rhombohedral TlPb₆BiNiSi₆O₂₁ in #161, temperature: 200; r²SCAN; four-phonon contribution to the total scattering rate of heat-carrying phonons at 200 K (BTE, r2SCAN): 13.4 %; thermal-conductivity-weighted median phonon mean free path at 200 K from r2SCAN BTE calculations: 19.5 nm